compound; symmetry; functional; remark; result
Hf(CO3)2; P-1; r2SCAN+rVV10; -; total moment μ_tot 0.00 μB per formula unit
caesium metaarsenite; Pc, No. 7; r²SCAN; -; total magnetic moment per formula unit 0.00 μB
ZnInPSe; R3m, No. 160; r2SCAN+rVV10; -; total magnetization per formula unit 0.00 μ_B
TaW4Ge2Si; I4/mcm, No. 140; r²SCAN; -; net moment 0.00 μB/formula unit
KTiF5; Cmcm, No. 63; GGA-PBE; -; total spin moment 0.00 μB/formula unit
NpCuSbO; P4/nmm; PBEsol+SOC; another spin order may be lower; total spin moment 2.88 μB per formula unit
CrTi3S6; P-31c; r²SCAN; -; magnetic moment 0.00 μB per formula unit
manganese monogermanide; P6/mmm, No. 191; HSE; -; magnetic moment 2.75 μB/formula unit
half-Heusler GdPdBi; -; HSE; in its own antiferromagnetic order; net magnetic moment 0.00 μB per formula unit
GdB9; Pm-3m, No. 221; r²SCAN; -; magnetic moment 0.00 μB/formula unit
ScBi2FeO6; R3, No. 146; LDA; not the ground state; magnetic moment 5.0 μB per formula unit
DyNi4B; P6/mmm; r²SCAN; 4f moments left out; net moment per formula unit 0.00 μB